According to HSE06 with independent particles, BiThPaO6 (Imm2) (wavelength: 589) has a linear absorption coefficient at a wavelength of 589 nm from HSE06 hybrid-functional bands of 0 per μm, an ε_∞ (HSE06-IPA) of 4.97 and a constringence from HSE06 hybrid-functional bands of 27.3.